Simulation summary

According to r2SCAN, Tl2Ba2GeSe5 (space group P-1) has a density of 5.96 g cm⁻³, a decomposition energy ΔE_d (compound minus competing phases) of 6 meV/atom and an E_coh per atom of 3.72 eV atom⁻¹. At the r2SCAN level, NaScCu2P2 (space group P-3m1) shows a computed E_g of 0.00 eV. According to r2SCAN, ScTiSnC (space group P6_3mc) has a mean Bader basin volume V_Bader of Sc of 10.8 Å^3, a mean Bader basin volume V_Bader of Ti of 10.1 Å^3, a mean Bader basin volume V_Bader of Sn of 28.9 Å^3 and a mean Bader basin volume V_Bader of C of 15.7 Å^3. At the r2SCAN level, neutral Hf_Ti (3-fold site) in HfTi3C2 (space group P6_3/mmc) (48-atom simulation cell, with respect to the elemental phases) shows a defect formation energy of 0.15 eV.